First-principles data

1. HfNb₆Sn₆ in P6/mmm: r2SCAN meta-GGA stiffness coefficient c11 246 GPa, stiffness coefficient c12 84.9 GPa, stiffness coefficient c13 51.8 GPa, stiffness coefficient c33 217 GPa, stiffness coefficient c44 72.5 GPa
2. Li₂SnI₄ in P1, P1 order with 62% unlike pairs: HSE12 theoretical energy gap 2.74 eV
3. Eu₃S₄ in I4̄3d: r2SCAN meta-GGA N(E_F) 1.49 per eV per atom
4. LiAlC in F4̄3m: mTASK hole effective mass m_h* harmonically averaged over directions 0.422 m0
5. W3B in Cmcm: Ziman's formula (on r²SCAN's electron-phonon coupling, with PBEsol's spin-orbit correction) temperature coefficient of the phonon-limited resistivity at room temperature 0.368 % per K
6. Sc4HfRh5 in P4/mmm: r2SCAN meta-GGA electron occupation of the 3d subshell per scandium atom 1.8, occupied Sc 3d band center relative to the Fermi level -2.84 eV, electron occupation of the 5d subshell per hafnium atom 2.9, occupied Hf 5d band center relative to the Fermi level -3.52 eV, electron occupation of the 4d subshell per rhodium atom 8.4, occupied Rh 4d band center relative to the Fermi level -3.16 eV
7. Pt₃As₂ in Ibam: r2SCAN meta-GGA cell volume per atom 16.9 Å³/atom
8. Ru₅Al₄Ge in P4/mmm: r2SCAN meta-GGA bare intraband plasma frequency ħω_p 7.08 eV, minimum Drude plasma frequency over polarization directions 6.36 eV, solar absorptance α_s (opaque) 36 %, visible light transmission (VLT) through a 10 nm film 56 %, average interband ε₂ between 800 and 2500 nm 4.4
9. Ca₃Si₂As₄ in C2/c: r²SCAN shifted to the HSE06 gap refractive index n at 17° from [100] (λ = 589 nm) 3.54, n (λ = 589 nm, E at 15° to c) 3.67, refractive index n_b at 589 nm 3.84
10. TbOsGa₃ in Pm3̄m: r2SCAN meta-GGA energy below which phonons contribute half of the electrical resistivity at 77 K 12 meV
11. GdO₂ in C2/m, at 600 K: r2SCAN meta-GGA median mean free path of heat-carrying phonons 17 nm, median heat-carrier speed 2.8 km s⁻¹, median lifetime of the phonons responsible for heat conduction 5.6 ps
12. amorphous Zn₀.₆₄Sn₀.₂₆Ga₀.₁O₁.₃₁: r²SCAN with HSE06's shift (remark: a learned potential made the glass) n at 633 nm 2.049
13. full-Heusler Fe₂TiSn: r2SCAN meta-GGA average net Bader charge per Fe atom -0.46 e, average net Bader charge per Ti atom 1.21 e, average net Bader charge per Sn atom -0.29 e
14. CrIr₂Pd in R3̄m: r²SCAN + SOC m_orb(Cr) for M ∥ [0.50 1 0.01] 0.084 μ_B, local orbital moment on Cr for spin quantisation along the a axis 0.089 μ_B, local orbital moment on Ir for spin quantisation along the a axis 0.029 μ_B
15. K₃Ce₂NpSe₆ in C2/m: r²SCAN+rVV10 Ce-site μ_spin magnitude (incl. SOC) 1.02 μ_B, Np-site μ_spin magnitude (incl. SOC) 3.57 μ_B, total spin magnetic moment with spin-orbit coupling 5.86 μB per formula unit
16. Sr₃Ag₉In₂ in C2/m: r2SCAN meta-GGA cell parameter a 14.97 Å, lattice constant b 9.696 Å, unit-cell parameter c 4.768 Å